Formula	Symmetry	Theory	Result
tetragonal Ti2Cu2In	P4/mbm, tetragonal	DFT (r2SCAN)	NN Cu–Cu separation 2.47 angstrom; shortest Ti–Cu distance 2.60 angstrom; shortest Cu–In distance 2.77 angstrom
tetragonal Li4AgGaAl2	P-4m2, tetragonal	DFT (r2SCAN)	shortest Li–Ga distance 2.69 angstrom; NN Li–Li separation 2.69 angstrom; shortest Ag–Al distance 2.70 angstrom; shortest Li–Al distance 2.70 angstrom
rhombohedral Tl2AgSn3S8	R3m, rhombohedral	r2SCAN+rVV10	shortest Sn–S distance 2.55 angstrom; shortest Ag–S distance 2.60 angstrom; shortest Tl–S distance 2.98 angstrom
orthorhombic SrPdZn4	Pmma, orthorhombic	DFT (r2SCAN)	shortest Pd–Zn distance 2.44 angstrom; NN Zn–Zn separation 2.73 angstrom; shortest Sr–Pd distance 2.97 angstrom
Rb2CaFeF6	I4/mmm	r2SCAN+U	shortest Fe–F distance 2.01 angstrom; shortest Ca–F distance 2.22 angstrom; shortest Rb–F distance 3.04 angstrom
rhombohedral Rb2CaNiCl6	R-3m, rhombohedral	r2SCAN+U+rVV10	shortest Ni–Cl distance 2.39 angstrom; shortest Ca–Cl distance 2.64 angstrom; shortest Rb–Cl distance 3.48 angstrom
rhombohedral Y3Mg2Cu7	R-3m, rhombohedral	DFT (r2SCAN)	NN Cu–Cu separation 2.54 angstrom; shortest Mg–Cu distance 2.64 angstrom; shortest Y–Cu distance 2.98 angstrom; shortest Y–Mg distance 3.07 angstrom
tetragonal Ta2WRu5B2	P4/mbm, tetragonal	DFT (r2SCAN)	shortest Ru–B distance 2.16 angstrom; shortest W–Ru distance 2.62 angstrom; shortest Ta–B distance 2.70 angstrom
trigonal HgNi2I6	P-31m, trigonal	r2SCAN+U+rVV10	shortest Ni–I distance 2.78 angstrom; shortest Hg–I distance 2.98 angstrom
orthorhombic CoAl3	Pnma, orthorhombic	DFT (r2SCAN)	shortest Co–Al distance 2.42 angstrom
cubic RuPdP	F-43m, cubic	DFT (r2SCAN)	shortest Pd–P distance 2.41 angstrom; shortest Ru–P distance 2.41 angstrom
Na3Np4O12	C2/c	DFT (r2SCAN)	shortest Np–O distance 1.94 angstrom; shortest Na–O distance 2.35 angstrom
InTiS2	P3m1	r2SCAN+rVV10	shortest Ti–S distance 2.42 angstrom; shortest In–S distance 2.80 angstrom
SrPa2Se6	P-31m	r2SCAN+rVV10	shortest Pa–Se distance 2.76 angstrom; shortest Sr–Se distance 3.13 angstrom
TiWC2	R-3m	DFT (r2SCAN)	shortest Ti–C distance 2.16 angstrom; shortest W–C distance 2.17 angstrom
MgW2Rh9	P4/mmm	DFT (r2SCAN)	shortest W–Rh distance 2.61 angstrom; NN Rh–Rh separation 2.68 angstrom; shortest Mg–Rh distance 2.72 angstrom
monoclinic C8H8CuN10O4	P2_1/c, monoclinic	r2SCAN+rVV10	shortest N–H distance 1.02 angstrom; shortest C–H distance 1.08 angstrom; shortest C–N distance 1.16 angstrom; shortest O–N distance 1.23 angstrom; shortest Cu–N distance 1.97 angstrom
monoclinic Hg2SnS	P2_1/m, monoclinic	r2SCAN+rVV10	shortest Sn–S distance 2.61 angstrom; NN Hg–Hg separation 2.98 angstrom
Hf3Ta3FeGa2	P-62m	DFT (r2SCAN)	shortest Ta–Fe distance 2.47 angstrom; shortest Hf–Ga distance 2.81 angstrom
monoclinic Ba3Zn4Ga2	C2/m, monoclinic	DFT (r2SCAN)	shortest Zn–Ga distance 2.56 angstrom; shortest Ba–Zn distance 3.34 angstrom
Ba3Sr5	Cmmm	DFT (r2SCAN)	NN Sr–Sr separation 4.35 angstrom; shortest Ba–Sr distance 4.37 angstrom
orthorhombic Cr3(PO4)4	Cccm, orthorhombic	r2SCAN+U+rVV10	shortest P–O distance 1.48 angstrom; shortest Cr–O distance 1.80 angstrom
tetragonal CaRh2GeP	I4mm, tetragonal	DFT (r2SCAN)	shortest Rh–P distance 2.35 angstrom; shortest Rh–Ge distance 2.46 angstrom; shortest Ca–Ge distance 3.13 angstrom
rhombohedral Na3AuTe2	R-3c, rhombohedral	r2SCAN+rVV10	shortest Au–Te distance 2.59 angstrom; shortest Na–Te distance 3.11 angstrom